| formula | symmetry | system | method | remark | result |
|---|---|---|---|---|---|
| Al3PAs2 | C2, #5 | neutral phosphorus vacancy, 48-atom supercell | PBEsol | doubtful: the moment doesn't fit the electron count, so bands are partly filled on this k-mesh | M_tot per cell 0.750 Bohr magnetons; largest single-site spin moment (m_max) 0.052 Bohr magnetons |
| Ti3SeTe5 | P3m1, #156 | - | LDA | - | average DOS within approximately ±0.2 eV of the Fermi level 0.482 states/eV per atom |
| SrAg2As2 | P4/nmm, #129 | - | r2SCAN | - | EFG V_zz (Sr) 1.74 ×10²¹ V/m²; asymmetry parameter η of the Sr EFG tensor 0.00; absolute value of the nuclear quadrupole coupling constant of strontium 12.8 MHz; maximum strontium nuclear quadrupole resonance (NQR) frequency 2.14 MHz |
| CuAl7 | Cmmm, #65 | - | SG4 | - | average DOS within approximately ±0.2 eV of the Fermi level 0.344 states/eV per atom |